Simulation summary

According to DFT-r2SCAN, V2MnPd8 in C2/m has a field gradient Vzz (V) of 1.12 ×10²¹ V/m², a field gradient's asymmetry (V) of 0.54, a quadrupole coupling size (V) of 1.41 MHz, a highest NQR line (V) of 0.294 MHz, a field gradient Vzz (Mn) of -1.28 ×10²¹ V/m² and a field gradient's asymmetry (Mn) of 0.47.
At the r2SCAN+rVV10 level, SrMgBiF in P4/nmm shows a field gradient Vzz (F) of -1.70 ×10²¹ V/m² and a field gradient's asymmetry (F) of 0.00.